{"formula": "tetragonal LaAl4Ac3O12", "sg": "P4/mmm", "case": "temperature: 300, grain: 20", "xc": "Boltzmann equation in PET-MAD, on a structure that the potential relaxed and DFT didn't", "share of the heat-carrying phonons' scattering that is by four-phonon collisions at 300 K by the Boltzmann equation in a learned potential [%]": 4.0, "free path beyond which half of the heat is carried at 300 K by the Boltzmann equation in a learned potential [nm]": 26.6, "lattice thermal conductivity along a at 300 K by the Boltzmann equation in a learned potential [W/(m K)]": 11.68, "lattice thermal conductivity along b at 300 K by the Boltzmann equation in a learned potential [W/(m K)]": 11.68, "lattice thermal conductivity along c at 300 K by the Boltzmann equation in a learned potential [W/(m K)]": 10.05, "mean lattice thermal conductivity in grains of 20 nm at 300 K by the Boltzmann equation in a learned potential [W/(m K)]": 5.76}
{"formula": "triclinic Mg8Ni3Mn2O13", "sg": "P-1", "case": "temperature: 300", "xc": "Boltzmann equation in PET-OMat, on a structure that the potential relaxed and DFT didn't", "share of the heat-carrying phonons' scattering that is by four-phonon collisions at 300 K by the Boltzmann equation in a learned potential [%]": 4.0, "free path beyond which half of the heat is carried at 300 K by the Boltzmann equation in a learned potential [nm]": 42.6, "lattice thermal conductivity along a at 300 K by the Boltzmann equation in a learned potential [W/(m K)]": 10.26, "lattice thermal conductivity along b at 300 K by the Boltzmann equation in a learned potential [W/(m K)]": 11.15, "lattice thermal conductivity along c at 300 K by the Boltzmann equation in a learned potential [W/(m K)]": 9.92}